Computed values

With r²SCAN+rVV10, we obtain for orthorhombic BaSn2O3 (Pca21) an area-normalized exfoliation energy of 23.7 meV/Å², a per-atom exfoliation energy of 54 meV atom⁻¹, a rigid-layer exfoliation energy of 31.3 meV/Å² and a monolayer IP of 5.37 eV.